DFT results

Task: estimate the r²SCAN+rVV10 result for rhombohedral NaPaSe2 in R-3m.
Answer: nearest-neighbour Pa–Se distance 2.92 angstrom and nearest-neighbour Na–Se distance 2.97 angstrom

Q: What does r²SCAN+U give for orthorhombic Ag2FeF5 in Immm?
A: The hull distance is 0.0 meV/atom and the D_calc is 5.53 g/cm³.